DFT-HSE06 run on Cs6CaCl8 (R-3) finished: theoretical band-gap energy = 6.15 eV